Computed values

Calculations on La in place of Si at the interface of SiO2 on Si(111), abrupt model (1.95×10¹⁴ per cm²) with HSE06 (remark: includes band bending; a lone dopant may differ; an idealized interface; this method failed its lab check) yield a dopant-induced potential step at the SiO₂/Si interface (positive when SiO₂ bands rise relative to Si) of 0.30 eV.